DFT results

luzonite-type InGa₃As₄, (110)-oriented surface / r²SCAN+rVV10 / surface energy per unit area 0.79 J/m^2
SbSe₂ in #12, (311)-oriented surface / r²SCAN+rVV10 / surface energy per unit area 0.35 J/m^2
NbRh in #123, (101)-oriented surface, thickness t = 9.1 Å / hybrid DFT (HSE06) (remark: doubtful: it includes the strain energy of another functional's geometry) / surface energy per unit area 2.44 J/m^2
AuSbS in #62, (110)-oriented surface / DFT (r2SCAN) (remark: perhaps lowered by a distortion) / surface energy per unit area 0.11 J/m^2
LiSbSe₂ in #227, (331)-oriented surface / DFT (r2SCAN) (remark: perhaps lowered by a distortion) / surface energy per unit area 0.31 J/m^2
chalcopyrite ZnGeSb₂ in #122, (111)-oriented surface / r²SCAN+rVV10 (remark: may be polar) / surface energy per unit area 0.76 J/m^2
Zr₃FeN in #63, (110)-oriented surface, thickness t = 12.5 Å / DFT (LDA) (remark: doubtful: it includes the strain energy of another functional's geometry) / surface energy per unit area 2.19 J/m^2
Cu₃TaTe₃S in #160, (10-11)-oriented surface / r²SCAN+rVV10 (remark: may be polar) / surface energy per unit area 0.69 J/m^2
AgCu₆ in #71, (110)-oriented surface, thickness t = 8.4 Å / DFT (r2SCAN) / surface energy per unit area 1.38 J/m^2
Bi₃Te₂Se₂ in #12, (11-3)-oriented surface / r²SCAN+rVV10 / surface energy per unit area 0.33 J/m^2
Nb2Ti3C5 in C2/m, (100) surface, 8.9 Å film / DFT (LDA) (remark: doubtful: it includes the strain energy of another functional's geometry) / surface energy per unit area 4.22 J/m^2
LaMgPt in #189, (10-10)-oriented surface, La termination above Pt / DFT (r2SCAN) / surface energy per unit area 1.04 J/m^2
SrZnF₄ in #88, (001)-oriented surface, thickness t = 8.7 Å / DFT-PBEsol / surface energy per unit area 0.45 J/m^2
AuNiSb in F-43m, (110) surface, 4.2 Å film / DFT (LDA) (remark: doubtful: it includes the strain energy of another functional's geometry) / surface energy per unit area 1.17 J/m^2
SrCaCuSi₃ in #69, (111)-oriented surface, CuSi termination above SrCa / DFT (r2SCAN) / surface energy per unit area 0.97 J/m^2
CoNi₃Ge₈ in #221, (211)-oriented surface, non-spin-polarized / RPBE / surface energy per unit area 0.79 J/m^2
MnTaW₆Se₁₆ in #38, (100)-oriented surface / r²SCAN+rVV10 / surface energy per unit area 0.19 J/m^2
LaYRuCu in #216, (110)-oriented surface, thickness t = 4.9 Å / vdW-DF3-opt1 (remark: doubtful: it includes the strain energy of another functional's geometry) / surface energy per unit area 0.96 J/m^2
AuNpN in #129, (001)-oriented surface / DFT (r2SCAN) / surface energy per unit area 0.94 J/m^2
RbNa₂Bi in #225, (110)-oriented surface, thickness t = 16.9 Å / DFT (r2SCAN) / surface energy per unit area 0.30 J/m^2
PtHg in #12, (100)-oriented surface / DFT (r2SCAN) / surface energy per unit area 0.79 J/m^2
orthorhombic silicon disulfide in #72, (100)-oriented surface / DFT (r2SCAN) / surface energy per unit area 0.03 J/m^2
Rb₂Sn₂Te₃ in #199, (211)-oriented surface / DFT (r2SCAN) (remark: perhaps lowered by a distortion) / surface energy per unit area 0.19 J/m^2
RuSnSe in #14, (100)-oriented surface, thickness t = 11.8 Å / hybrid DFT (HSE06) (remark: doubtful: it includes the strain energy of another functional's geometry) / surface energy per unit area 0.66 J/m^2